* Nb2S3Se [Pm]: rVV10 unit cell volume 124.6 Å³, number of formula units Z 1
* fluorite CdF2 [Fm-3m, No. 225]: DFT-PBEsol unit cell volume (Z = 4) 157.1 Å³, volume per atom 13.09 Å³
* MgPb7S4Se4 [Cm, No. 8]: DFT-PBEsol unit cell volume (32 atoms) 835.1 Å³
* C6H7ClIN [Pca21, No. 29]: r2SCAN+rVV10 unit cell volume 851.2 Å³, number of atoms in the cell 64, volume per atom 13.30 Å³
* Cd3HgS4 [P-4m2, No. 115]: Stillinger-Weber (force field) unit cell volume (8 atoms) 199.3 Å³
* Be2SeTe [Cmmm, No. 65]: DFT-PBEsol unit cell volume 324.8 Å³, number of formula units Z 4
* Ag: DFT (LDA) unit cell volume (4 atoms) 65.17 Å³
* Fe2RuCd [Fm-3m]: SevenNet-l3i5 (machine-learned potential) unit cell volume (16 atoms) 235.4 Å³
* GeO4Zr [Cmmm, No. 65]: DFT (r2SCAN) unit cell volume 133.8 Å³, number of atoms in the cell 12
* CsRbAlInO4 [P2/m]: SevenNet-0 (machine-learned potential) unit cell volume 123.5 Å³, number of atoms in the cell 8, volume per atom 15.44 Å³
* NaRb3Se6U2 [C2/m, No. 12]: r2SCAN+rVV10 unit cell volume (24 atoms) 745.2 Å³
* CrB-type BNi: HSEsol unit cell volume (Z = 4) 61.28 Å³
* ZrTi3Mo4Ge4 [Pm]: DFT-PBEsol unit cell volume 190.8 Å³, number of formula units Z 1, volume per atom 15.90 Å³
* Fe2O3 [Pbca, No. 61]: DFT (r2SCAN) unit cell volume (Z = 8) 394.0 Å³
* In2LuSc [P4/mmm, No. 123]: DFT (r2SCAN) unit cell volume (4 atoms) 93.72 Å³
* Al2Mo3V3 [R32, No. 155]: DFT (r2SCAN) unit cell volume (hexagonal axes, 24 atoms) 344.9 Å³, volume per atom 14.37 Å³
* Mg2Pb [Fm-3m]: CHGNet 0.3.0 (machine-learned potential) unit cell volume 334.9 Å³, number of formula units Z 4
* LuO3Y [P3m1, No. 156]: DFT (r2SCAN) unit cell volume 64.71 Å³, number of atoms in the cell 5
* Se2SnTa [P-6m2, No. 187]: DFT-PBEsol unit cell volume 91.45 Å³, number of atoms in the cell 4
* InMn2O6Ta [R3, No. 146]: DFT-PBEsol unit cell volume (hexagonal axes) 348.9 Å³, number of atoms in the cell 30
* Al2As4GaIn2Sb [Imm2, No. 44]: DFT-PBEsol unit cell volume 521.5 Å³, number of formula units Z 2
* BaYPd2P2 [P-3m1]: PET-OMat-S (machine-learned potential) unit cell volume 131.0 Å³, number of atoms in the cell 6
* Br3CsSn [Im-3, No. 204]: r2SCAN+rVV10 unit cell volume (Z = 8) 1532 Å³
* Sr2MnTaO6 [I4/m]: DFT-PBE unit cell volume (20 atoms) 256.0 Å³
* HgHI [P1]: rVV10 unit cell volume (6 atoms) 180.2 Å³
* AgGa2In [C2/m, No. 12]: DFT-PBE unit cell volume (8 atoms) 164.4 Å³, volume per atom 20.55 Å³
* Co2CuPt2 [Imm2, No. 44]: PET-OMat-S (machine-learned potential) unit cell volume 131.9 Å³, number of atoms in the cell 10
* GeO3Sn [P212121, No. 19]: HSE06+D3 unit cell volume 334.6 Å³, number of atoms in the cell 20, volume per atom 16.73 Å³
* InSn [P-1, No. 2]: mBEEF unit cell volume 52.74 Å³, number of atoms in the cell 2
* Cl6LiTc [C2/m, No. 12]: r2SCAN+rVV10 unit cell volume 350.4 Å³, number of atoms in the cell 16
* Al2As6Ga3In [Cm, No. 8]: DFT (r2SCAN) unit cell volume 568.7 Å³, number of formula units Z 2, volume per atom 23.69 Å³
* 4H-S2Sn: PBE+D3(BJ) unit cell volume (6 atoms) 135.5 Å³